According to r2SCAN, LaPtAuIn2 in P4/nmm has an occupation n_5d per La atom of 2.0, a barycentre of the filled part of the La 5d band referenced to the Fermi energy of -2.22 eV, an occupation n_4f per La atom of 0.2, a barycentre of the filled part of the La 4f band referenced to the Fermi energy of -1.58 eV, an occupation n_5d per Pt atom of 9.0 and a barycentre of the filled part of the Pt 5d band referenced to the Fermi energy of -3.19 eV.